First-principles data

a-ZrO2 with an Al3Ta overlayer
functional: r2SCAN with HSE06 band edges
remark: a learned potential made the glass; doubtful
φBp: 4.261 eV

amorphous Al0.9B0.1O0.91N0.39 on GaN
functional: r2SCAN with hybrid band edges
remark: a learned potential made the glass
valence band offset (barrier for holes from GaN into Al0.9B0.1O0.91N0.39): 0.470 eV

a-SiO2 with a CrHf overlayer
functional: r2SCAN with HSE06 band edges
remark: a learned potential made the glass; doubtful
φBp: 5.58 eV